Computed values

Compound	Symmetry	Functional	Remark	Result	observed
monoclinic Na<sub>3</sub>Pu<sub>2</sub>TaN<sub>6</sub>	C2/m, monoclinic	DFT (r2SCAN)	-	crystal density 8.34 g/cm³	-
triclinic Zr<sub>13</sub>Pd<sub>10</sub>Cu<sub>3</sub>Sn<sub>13</sub>	P1, triclinic	DFT (r2SCAN)	-	crystal density 8.04 g/cm³; energy above the convex hull of competing phases 28 meV atom⁻¹; crystal binding energy relative to isolated atoms 5.07 eV/atom; total density of states (TDOS) at E<sub>F</sub> 0.23 per eV per atom	-
monoclinic La<sub>2</sub>Mg<sub>3</sub>N<sub>4</sub>	C2/c, monoclinic	DFT (r2SCAN)	-	crystal density 5.01 g/cm³; energy above the convex hull of competing phases 100 meV atom⁻¹; crystal binding energy relative to isolated atoms 4.66 eV/atom	-
α-Si<sub>3</sub>N<sub>4</sub>	-	SCAN	-	crystal density 3.20 g/cm³	density = 3.18 g/cm³ (α hexagonal, theoretical density)
amorphous Al<sub>24.3</sub>Si<sub>16.2</sub>O<sub>41.1</sub>N<sub>18.5</sub>	-	r²SCAN+rVV10	a learned potential made the glass	volumetric mass density 3.01 g/cm³	-
orthorhombic Hf<sub>3</sub>TiO<sub>8</sub>	Cmmm, orthorhombic	DFT (r2SCAN)	-	crystal density 9.460 g/cm³; average nearest-neighbor distance ⟨d<sub>NN</sub>⟩ 2.137 Å; lattice parameter a 7.052 Å; cell length b 9.997 Å; unit-cell parameter c 3.542 Å; avg. NN distance at the Ti site (8 neighbors) 2.126 Å	-
KGdThTe6	Amm2	r²SCAN+rVV10	-	crystal density 6.15 g/cm³; energy above the convex hull of competing phases 37 meV atom⁻¹; crystal binding energy relative to isolated atoms 4.17 eV/atom	-
amorphous Al<sub>21.7</sub>B<sub>14.6</sub>Zr<sub>3.1</sub>O<sub>60.6</sub>	-	r²SCAN+rVV10	a learned potential made the glass	mass per unit volume 2.988 g/cm³; E 116.494 GPa; average cation CN 4.238; avg. bond length 1.737 Å; formation energy per atom -2.987 eV/atom	-